* Y3Mg3IrCuAu (P-6): DFT-r2SCAN imaginary dielectric function ε_2 (interband only) at 3 eV 9.4, imaginary dielectric function ε_2 (interband only) at 5 eV 4.7